Simulation summary

SnTe$_{3}$ (No. 63) by r2SCAN+rVV10 => width of the photon-energy range with hyperbolic dispersion 0.00 eV, avg. Im ε$_{inter}$ for λ from 800 to 2500 nm 28
brownmillerite Sr$_{2}$ScGaO$_{5}$, (010) surface by r2SCAN => E$_{vac}$ − E$_{VBM}$ 5.92 eV